DFT results

r2SCAN+rVV10 run on BiScS3 [Pnma, no. 62] finished: electrons' distance to the next band at their edge = 0.48 eV, holes' least distance to the next band, among the states near their edge = 0.00 eV, hole mass in the lightest direction = 0.93 mₑ, hole mass in the heaviest direction = 2.16 mₑ, distance from the holes' edge to the other spin's = 0.00 eV, holes' distance to the next band at their edge = 0.19 eV